First-principles data

Crystal & Space group & Functional & Formation energy per atom [eV atom⁻¹] & observed \\
\hline
ZnSeO3 & Pnma & r²SCAN & -1.15 & ZnSeO3 (α): formation enthalpy = -636.8 kJ/mol (single crystal, 298.15 K, solution calorimetry) \\
copper hafnium sulfide Cu$_{3}$HfS$_{4}$ & Amm2 & r²SCAN & -0.80 & - \\